First-principles data

Within HSE06 + spin-orbit coupling, hole-type charge carriers in rhombohedral AlGaO3 [R32] is found to have a Seebeck coefficient at 900 K and a carrier concentration of 1e+18 cm⁻³ of 870 μV K⁻¹, a Seebeck coefficient at 900 K and a carrier concentration of 1e+19 cm⁻³ of 672 μV K⁻¹, a Seebeck coefficient at 900 K and a carrier concentration of 1e+20 cm⁻³ of 474 μV K⁻¹ and a Seebeck coefficient at 900 K and a carrier concentration of 1e+21 cm⁻³ of 278 μV K⁻¹.

Hole-type charge carriers in rhombohedral hafnium(IV) sulfide [R-3m] was studied in r2SCAN + spin-orbit coupling (remark: The undoped crystal's own electrons and holes change the coefficient by 10 μV/K or more up to 10¹⁸ per cm³ at 900 K, and the second set's often at heavier doping and lower temperature too. Those values hang on the gap, and on giving electrons and holes the same relaxation time. r2SCAN usually makes a gap too narrow. HSE06 gives these bands a gap of 1.80 eV), where its Seebeck coefficient at 900 K and a carrier concentration of 1e+18 cm⁻³ equals 693 μV K⁻¹, its Seebeck coefficient at 900 K and a carrier concentration of 1e+19 cm⁻³ equals 516 μV K⁻¹, its Seebeck coefficient at 900 K and a carrier concentration of 1e+20 cm⁻³ equals 319 μV K⁻¹ and its Seebeck coefficient at 900 K and a carrier concentration of 1e+21 cm⁻³ equals 137 μV K⁻¹.

Free carriers (electrons) in anticotunnite sodium monosulfide was studied in HSE06 + spin-orbit coupling, where its Seebeck coefficient at 900 K and a carrier concentration of 1e+18 cm⁻³ equals -472 μV K⁻¹, its Seebeck coefficient at 900 K and a carrier concentration of 1e+19 cm⁻³ equals -277 μV K⁻¹ and its Seebeck coefficient at 900 K and a carrier concentration of 1e+20 cm⁻³ equals -110 μV K⁻¹.

Within r2SCAN + spin-orbit coupling, free carriers (electrons) in triclinic WLuO4Cl [P-1] is found to have a Seebeck coefficient at 900 K and a carrier concentration of 1e+18 cm⁻³ of -733 μV K⁻¹, a Seebeck coefficient at 900 K and a carrier concentration of 1e+19 cm⁻³ of -534 μV K⁻¹, a Seebeck coefficient at 900 K and a carrier concentration of 1e+20 cm⁻³ of -338 μV K⁻¹ and a Seebeck coefficient at 900 K and a carrier concentration of 1e+21 cm⁻³ of -158 μV K⁻¹.

Within HSE06 + spin-orbit coupling, free carriers (electrons) in orthorhombic PbRb2O3 [Cmc21] is found to have a Seebeck coefficient at 900 K and a carrier concentration of 1e+18 cm⁻³ of -546 μV K⁻¹, a Seebeck coefficient at 900 K and a carrier concentration of 1e+19 cm⁻³ of -349 μV K⁻¹ and a Seebeck coefficient at 900 K and a carrier concentration of 1e+20 cm⁻³ of -166 μV K⁻¹.

Electrons in Ag2MgInF7 [Imma] was studied in r2SCAN + spin-orbit coupling, where its Seebeck coefficient at 900 K and a carrier concentration of 1e+18 cm⁻³ equals -553 μV K⁻¹, its Seebeck coefficient at 900 K and a carrier concentration of 1e+19 cm⁻³ equals -356 μV K⁻¹ and its Seebeck coefficient at 900 K and a carrier concentration of 1e+20 cm⁻³ equals -171 μV K⁻¹.

Free carriers (electrons) in orthorhombic VSc3O7 [C2221] was studied in HSE06 + spin-orbit coupling, where its Seebeck coefficient at 900 K and a carrier concentration of 1e+18 cm⁻³ equals -775 μV K⁻¹, its Seebeck coefficient at 900 K and a carrier concentration of 1e+19 cm⁻³ equals -577 μV K⁻¹, its Seebeck coefficient at 900 K and a carrier concentration of 1e+20 cm⁻³ equals -380 μV K⁻¹ and its Seebeck coefficient at 900 K and a carrier concentration of 1e+21 cm⁻³ equals -191 μV K⁻¹.

Hole-type charge carriers in cubic PtCa6O8 [Fm-3m] was studied in r2SCAN + spin-orbit coupling, where its Seebeck coefficient at 900 K and a carrier concentration of 1e+18 cm⁻³ equals 790 μV K⁻¹, its Seebeck coefficient at 900 K and a carrier concentration of 1e+19 cm⁻³ equals 592 μV K⁻¹, its Seebeck coefficient at 900 K and a carrier concentration of 1e+20 cm⁻³ equals 393 μV K⁻¹ and its Seebeck coefficient at 900 K and a carrier concentration of 1e+21 cm⁻³ equals 189 μV K⁻¹.

Hole-type charge carriers in HP-potassium triborate [C2/c] was studied in r2SCAN + spin-orbit coupling (remark: The holes are so heavy that they may hop rather than move in bands, which the calculation assumes), where its Seebeck coefficient at 900 K and a carrier concentration of 1e+18 cm⁻³ equals 784 μV K⁻¹, its Seebeck coefficient at 900 K and a carrier concentration of 1e+19 cm⁻³ equals 586 μV K⁻¹, its Seebeck coefficient at 900 K and a carrier concentration of 1e+20 cm⁻³ equals 387 μV K⁻¹ and its Seebeck coefficient at 900 K and a carrier concentration of 1e+21 cm⁻³ equals 187 μV K⁻¹.

Free carriers (electrons) in zincospiroffite (Zn2Te3O8) was studied in r2SCAN + spin-orbit coupling, where its Seebeck coefficient at 900 K and a carrier concentration of 1e+18 cm⁻³ equals -763 μV K⁻¹, its Seebeck coefficient at 900 K and a carrier concentration of 1e+19 cm⁻³ equals -564 μV K⁻¹, its Seebeck coefficient at 900 K and a carrier concentration of 1e+20 cm⁻³ equals -366 μV K⁻¹ and its Seebeck coefficient at 900 K and a carrier concentration of 1e+21 cm⁻³ equals -166 μV K⁻¹.

Within HSE06 + spin-orbit coupling, hole-type charge carriers in tetragonal BeAg2SiS4 [I-4] is found to have a Seebeck coefficient at 900 K and a carrier concentration of 1e+18 cm⁻³ of 808 μV K⁻¹, a Seebeck coefficient at 900 K and a carrier concentration of 1e+19 cm⁻³ of 610 μV K⁻¹, a Seebeck coefficient at 900 K and a carrier concentration of 1e+20 cm⁻³ of 412 μV K⁻¹ and a Seebeck coefficient at 900 K and a carrier concentration of 1e+21 cm⁻³ of 218 μV K⁻¹.

Within HSE06 + spin-orbit coupling, free carriers (electrons) in monoclinic Sc2Sr2O5 [C2/m] is found to have a Seebeck coefficient at 900 K and a carrier concentration of 1e+18 cm⁻³ of -701 μV K⁻¹, a Seebeck coefficient at 900 K and a carrier concentration of 1e+19 cm⁻³ of -503 μV K⁻¹, a Seebeck coefficient at 900 K and a carrier concentration of 1e+20 cm⁻³ of -307 μV K⁻¹ and a Seebeck coefficient at 900 K and a carrier concentration of 1e+21 cm⁻³ of -130 μV K⁻¹.